Task: estimate the r2SCAN result for Heusler LuPd₂In (space group Fm-3m, #225).
Answer: magnetic moment 0.00 μB per formula unit

Q: What does PBEsol give for SnMo₃Se₈ (space group R-3, #148) (remark: another spin order may be lower)?
A: The magnetic moment is 2.37 μB per formula unit.

Q: What does r2SCAN give for Ni₂PtCo (space group P4/mmm, #123)?
A: The net moment per formula unit is 4.07 μB.

Q: What does r2SCAN give for Fe₂Ni₈Cu (space group C2/m, #12)?
A: The net magnetic moment is 11.29 μB per formula unit.

Q: What does PBEsol give for Rb4OsO4 (space group C2/m) (remark: other calculations of this phase find no net moment)?
A: The magnetic moment per formula unit is 2.00 μB.

Task: estimate the r2SCAN result for rocksalt CrN (space group Fm-3m, #225).
Answer: total magnetic moment 0.00 μB per formula unit

Q: What does PBEsol+SOC give for VO₂ (space group C2/m, #12)?
A: The total spin moment per formula unit is 1.00 μB.

Task: estimate the HSE06 result for KNaTiO₂(O₂) (space group C2/c, #15).
Answer: magnetic moment 0.00 μB per formula unit

Task: estimate the PBEsol result for Ca₂HgN (space group P-3m1, #164).
Answer: total magnetic moment 0.00 μB per formula unit

Task: estimate the r²SCAN+U result for Ca₅Fe₃O₁₂ (space group P-1, #2).
Answer: magnetic moment per formula unit 10.0 μB

Q: What does PBEsol give for RuFe₃Pb₄ (space group R3, #146) (remark: another spin order may be lower)?
A: The magnetic moment is 7.18 μB/formula unit.

Task: estimate the BLYP result for Fe₂Ni (space group Pnma, #62).
Answer: magnetic moment 5.88 μB/formula unit

Task: estimate the r²SCAN+rVV10 result for KBaP (space group Pnma, #62).
Answer: magnetic moment 0.00 μB per formula unit

Task: estimate the HSE06 result for PrPdGa (space group Pnma, #62) (remark: other calculations of this phase find no net moment).
Answer: net magnetic moment 2.15 μB/formula unit

Task: estimate the HSE06 result for MnRu2Al3 (space group P4/mmm) (remark: other calculations of this phase find no net moment).
Answer: total spin moment 3.98 μB/formula unit

Q: What does r2SCAN give for Sc6MnIr5 (space group Cmmm)?
A: The total magnetic moment per formula unit is 4.16 μB.

Q: What does r²SCAN+rVV10 give for BaYbCdSb₂ (space group Cmc2₁, #36)?
A: The magnetic moment is 0.00 μB/formula unit.

Task: estimate the r2SCAN result for SrAgF₆ (space group R-3m, #166).
Answer: total magnetic moment per formula unit 1.00 μ_B

Q: What does r2SCAN give for PbOsO₄ (space group Cmcm, #63)?
A: The total magnetic moment is 0.00 μB per formula unit.

Q: What does r²SCAN+rVV10 give for Li₄Sr₃Sb₄ (space group Immm, #71)?
A: The total moment μ_tot is 0.00 μB per formula unit.

Task: estimate the r²SCAN+rVV10 result for Y₇Te₈Br₅ (space group Cm, #8).
Answer: total spin moment per formula unit 0.00 μB

Q: What does r2SCAN give for AcPd₅Si (space group P4/mmm, #123)?
A: The total spin moment is 0.00 μB per formula unit.

Task: estimate the r2SCAN result for Y₄Sn₃Si (space group Amm2, #38).
Answer: total magnetic moment 0.00 μB per formula unit

Task: estimate the HSEsol result for Ag16In16TeSe16S15 (space group P1).
Answer: magnetic moment 0.00 μB/formula unit

Task: estimate the r²SCAN+rVV10 result for MnTh₂Se₅ (space group C2/c, #15).
Answer: magnetic moment 0.00 μB per formula unit

Q: What does r²SCAN+rVV10 give for Sc₅AsTe₅ (space group C2/m, #12)?
A: The total moment μ_tot is 0.00 μB per formula unit.

Q: What does PBEsol+U give for Sr2NiMoO6 (space group Fm-3m) (remark: other calculations of this phase find no net moment)?
A: The magnetic moment is 2.0 μB/formula unit.

Q: What does HSE06 give for Gd₂O₃ (space group P6₃/mmc, #194) (remark: another spin order may be lower)?
A: The total magnetic moment per formula unit is 14.0 μ_B.

Q: What does r²SCAN+U give for BiMg₂MnO₆ (space group R3, #146)?
A: The magnetic moment is 2.0 μB/formula unit.

Task: estimate the r²SCAN+rVV10 result for CsMgGaF₆ (space group Imma, #74).
Answer: magnetic moment 0.00 μB/formula unit

Q: What does WC give for CoInAgCu₂ (space group Cmcm, #63) (remark: another spin order may be lower)?
A: The net magnetic moment is 1.63 μB per formula unit.

Q: What does r²SCAN+rVV10 give for Ni₄Cu₃ (space group I4/mmm, #139) (remark: other calculations of this phase find no net moment)?
A: The magnetic moment is 2.50 μB per formula unit.